Computed values

Bi2SnTe4 in #166 by rVV10 => lowest optical phonon at the zone centre (negative if imaginary) 28.78 cm⁻¹
PtK2P2 in #63 by HSE => lowest optical phonon at the zone centre (negative if imaginary) 35.22 cm⁻¹
WC-type ZrS in #187, -2% (10-10) biaxial strain by DFT-LDA => lowest optical phonon at the zone centre (negative if imaginary) 343.1 cm⁻¹
ZnV2Zr3 in #123 by r²SCAN (remark: not the ground state; doubtful) => lowest optical phonon at the zone centre (negative if imaginary) 81.26 cm⁻¹
InGaY4N6 in Cm by PET-OMat-S (machine-learned potential) => lowest optical phonon at the zone centre (negative if imaginary) 84.23 cm⁻¹
Mo2WHfSe8 in #5 by r2SCAN+rVV10 => lowest optical phonon at the zone centre (negative if imaginary) 25.18 cm⁻¹
Ca2Pt2Sn in Immm by HSE12 => lowest optical phonon at the zone centre (negative if imaginary) 81.07 cm⁻¹
ordered Mn2Ga0.5Al0.5 in #65, -3.6% (001) biaxial strain, out-of-plane dimension fixed by r²SCAN => lowest optical phonon at the zone centre (negative if imaginary) 219.0 cm⁻¹
Al3B2As5 in #44, -3% (100) biaxial strain by r²SCAN => lowest optical phonon at the zone centre (negative if imaginary) 79.12 cm⁻¹
GeC in #156, P = 20 GPa by GGA-PBEsol => lowest optical phonon at the zone centre (negative if imaginary) 101.1 cm⁻¹
ordered CdS0.4Se0.6 in #44 by r²SCAN => lowest optical phonon at the zone centre (negative if imaginary) 34.23 cm⁻¹
Ga2Ir2YMg in #164, +2% (0001) biaxial strain, out-of-plane dimension fixed by r²SCAN => lowest optical phonon at the zone centre (negative if imaginary) 60.94 cm⁻¹
Sc3Sb2Se in #71, uniaxially strained by -2.4% along [100] by HSE => lowest optical phonon at the zone centre (negative if imaginary) 64.99 cm⁻¹
Bi2AsN in #123, constrained to the Y2AsN lattice by GGA-PBEsol => lowest optical phonon at the zone centre (negative if imaginary) -217.1 cm⁻¹
TlNa2KBrCl3 in #6, +1.5% (001) biaxial strain by r²SCAN => lowest optical phonon at the zone centre (negative if imaginary) 47.18 cm⁻¹
ZrSe in P-6m2, on the lattice of ZrTe by PET-MAD-S 1.6 (machine-learned potential) => lowest optical phonon at the zone centre (negative if imaginary) 147.1 cm⁻¹
Al3CuP2Se2 in #115, +2% (001) biaxial strain by r²SCAN => lowest optical phonon at the zone centre (negative if imaginary) 65.59 cm⁻¹
hcp Au in P63/mmc by r²SCAN => lowest optical phonon at the zone centre (negative if imaginary) 33.76 cm⁻¹
La2AsTe in #166 by GGA-PBEsol => lowest optical phonon at the zone centre (negative if imaginary) 101.8 cm⁻¹, resistivity from phonons at 300 K (in the basal plane) 22.61 μΩ cm, resistivity from phonons at 300 K (along c) 30.15 μΩ cm, electron-phonon coupling constant λ 0.245, electrons' mean free path at 300 K 9.131 nm
orthorhombic NbKO3, -1.6% (010) biaxial strain by r2SCAN+D3(BJ)-ATM => lowest optical phonon at the zone centre (negative if imaginary) 158.4 cm⁻¹, mean electronic relative permittivity 4.966, long-wavelength refractive index (mean over directions) 2.228 [experiment: unstrained NbKO3 (Amm2): electronic permittivity 4.69, refractive index 2.33 (at 633 nm)]
Eu2FeH6 in Fm-3m by GGA-PBEsol => lowest optical phonon at the zone centre (negative if imaginary) 109.6 cm⁻¹
InRhHf4 in #123 by PET-MAD-S 1.6 (machine-learned potential) => lowest optical phonon at the zone centre (negative if imaginary) 58.40 cm⁻¹
MgRuAs in P-62m by PET-MAD-S 1.6 (machine-learned potential) => lowest optical phonon at the zone centre (negative if imaginary) 126.0 cm⁻¹
AuPO4 in #82 by r²SCAN => lowest optical phonon at the zone centre (negative if imaginary) 180.7 cm⁻¹, lattice thermal conductivity along the c axis at 300 K 8.766 W/(m K)